Within r2SCAN+U, spinel Mn ferrite (#227) is found to have an elastic shear modulus of 65 GPa and an E-modulus of 172 GPa. AlMoO6V (#102) was studied in r2SCAN+U, where its elastic shear modulus equals 133 GPa, its E-modulus equals 340 GPa, its transverse contraction ratio equals 0.27, its theoretical density equals 5.01 g cm⁻³, its bulk modulus equals 251 GPa and its elastic anisotropy index Aᵁ equals 0.81. AlAu2CaGa (#129) was studied in DFT-r2SCAN, where its L* value equals 89, its CIE 1976 a* coordinate equals 0.00, its color parameter b* equals 4 and its C* (CIELAB color) equals 4. Within DFT-r2SCAN, GeO6ScTa (#102) (remark: signs depend on the cell's orientation) is found to have a Pockels tensor component r33 of 4.76 pm/V, a Pockels tensor component r13 of 0.71 pm/V and a Pockels tensor component r51 of 0.38 pm/V. Within DFT-r2SCAN, Ca2PtO4 (Cmmm) is found to have a distance to the convex hull of 6 meV atom⁻¹, an E_coh per atom of 5.24 eV per atom, a theoretical density of 5.58 g cm⁻³ and a heat of formation with spin-orbit effects included of -2.219 eV per atom. Ba2AuBi (Fm-3m) was studied in r2SCAN+rVV10, where its elastic shear modulus equals 17.4 GPa, its E-modulus equals 44.7 GPa, its transverse contraction ratio equals 0.29, its theoretical density equals 7.97 g cm⁻³, its bulk modulus equals 35.0 GPa and its elastic anisotropy index Aᵁ equals 0.32. In8Ga2Bi (C2/m) was studied in DFT-r2SCAN, where its ε″ (interband, 0.5 eV) equals 239, its ε″ (interband, 0.75 eV) equals 140, its ε″ (interband, 1 eV) equals 80, its ε″ (interband, 1.25 eV) equals 54, its ε″ (interband, 1.5 eV) equals 38 and its ε″ (interband, 2 eV) equals 21. A pair made of substitutional Si on the Al site and substitutional La on the Al site in corundum (aluminium oxide) was studied in DFT-r2SCAN (remark: some electrons of La_Al–Si_Al(-3) may be the host's own; some electrons of Si_Al(-3) may be the host's own), where its complex binding energy (La_{Al}^0 + Si_{Al}^3- -> (La_{Al}-Si_{Al})^3-, energy cost of separating the pair) equals 1.20 eV. ordered MgIn0.25Ga3.75 (#123) was studied in DFT-r2SCAN, where its L* value equals 96, its CIE 1976 a* coordinate equals 0.00, its color parameter b* equals 1 and its C* (CIELAB color) equals 1. Within r2SCAN with HSE06 band edges, substitutional As on the Ge site in ordered Ge0.3125Si0.6875 (#1) (Wyck. 1a, frac. coords. 0.0 0.87 0.37, most defect-favoring growth limit) (remark: further charges may be stable) is found to have a defect formation energy E^f for a mid-gap Fermi level of 0.47 eV. Within DFT-HSE06, Ta2Si (I4/mcm) (-2.4% biaxial strain in the (110) plane) is found to have a frequency of the lowest Γ-point optical mode (negative values denote imaginary frequencies) of 107.7 cm-1. Ba2Pd2Sn (#71) was studied in DFT-r2SCAN, where its calculated band gap including spin-orbit coupling equals 0.00 eV. Within DFT-HSE06, the (110) surface of BaSi6ON8 (Imm2) (ending in half a plane of Ba over N, from the bulk band edges) is found to have a conduction band minimum below the vacuum level of -0.03 eV. Within DFT-r2SCAN, YPS4 (yttrium thiophosphate) (#142) (calculated at 600 K) is found to have a lattice thermal conductivity along the a axis of 0.93 W/m-K, a LTC along the b-axis of 0.93 W/m-K and a lattice thermal conductivity κl in the c direction of 1.0 W/m-K. C3NbSiW (#156) was studied in DFT-HSE06, where its average volume per atom equals 12.3 Å^3/atom. Within DFT-r2SCAN, As4BeCdSi2 (#82) is found to have a high-frequency dielectric constant of 10.7, an ε0 − ε∞ of 1.65, an index of refraction of 3.27, a n_max − n_min of 0.054, a reflectivity below the band gap of 0.283 and an electronic polarisability of 31.2 Å³ per formula unit. O7Si2SrTi (#5) was studied in DFT-r2SCAN, where its ΔE(VB1–VB2) equals 0.16 eV. Within r2SCAN with spin–orbit coupling, AlCoV2 (#139) is found to have a m_orb(Co) for M ∥ c of 0.033 μB and a cobalt orbital moment m_orb for S ∥ a of 0.028 μB. LaYCu3 (Cmcm) was studied in DFT-r2SCAN, where its Cu 3d PDOS per atom integrated over occupied states equals 9.7 and its occupied Cu 3d band center relative to the Fermi level equals -3.25 eV. BIr3Sc (#221) was studied in DFT-r2SCAN, where its Sc 3d PDOS at EF (states/eV/Sc atom) equals 0.029, its Ir 5d PDOS at EF (states/eV/Ir atom) equals 0.67 and its B 2p PDOS at EF (states/eV/B atom) equals 0.013. N-type carriers in O4PtTi (#109) was studied in HSE06 with spin–orbit coupling, where its Seebeck coefficient (1e+18 cm⁻³ doping, 600 K) equals -647 μV K⁻¹, its Seebeck coefficient (1e+19 cm⁻³ doping, 600 K) equals -450 μV K⁻¹, its Seebeck coefficient (1e+20 cm⁻³ doping, 600 K) equals -256 μV K⁻¹ and its Seebeck coefficient (1e+21 cm⁻³ doping, 600 K) equals -101 μV K⁻¹. Within DFT-r2SCAN, Ag3AlF8 (P1) is found to have a minimum Al–F interatomic distance of 1.77 angstrom and a minimum Ag–F interatomic distance of 2.10 angstrom. Within DFT-HSE06, the vanadium self-interstitial in AlVO4 (aluminum orthovanadate) (#12) (remark: further charges may be stable) is found to have an E(4+/3+) - E_VBM of 0.86 eV, an E_CBM - E(4+/3+) of 3.02 eV, an E(3+/1+) - E_VBM of 2.17 eV and an E_CBM - E(3+/1+) of 1.70 eV. Within DFT-PBEsol, In2Al2NP3 (Pmm2) is found to have an average volume per atom of 19.8 Å^3/atom.